AM05 gives Cd₅MgS₄Te₂ (P3m1) a volume of the unit cell of 337.3 Å³ and a number of atoms in the cell of 12.

optPBE-vdW predicts that Ge₃N (Cmmm) has a cell volume V of 582.9 Å³ and a number of formula units Z of 4.

vdW-DF-cx predicts that CuPt-ordered AlAs₂Ga has a unit-cell volume (hexagonal axes) of 288.3 Å³ and a number of formula units Z of 3.

DFT (r2SCAN) predicts that NaAuC2 (P4/mmm) has a cell volume (4 atoms) of 72.23 Å³.

hybrid DFT (HSE06) predicts that S₆SeSn₄Te (R3m) has a cell volume (hexagonal axes) of 911.5 Å³, a number of formula units Z of 3 and a volume per atom of 25.32 Å³.

DFT (PBE) predicts that CrFeTlZn (P4mm) (remark: not the ground state) has a unit cell volume (Z = 1) of 64.36 Å³.

r2SCAN+D3(BJ) predicts that PtS₃TeZr (P3m1) has a unit cell volume (6 atoms) of 137.2 Å³ and a volume per atom of 22.87 Å³.

DFT (PBEsol) predicts that Au₅Ba (P6/mmm) has a unit cell volume (6 atoms) of 134.1 Å³.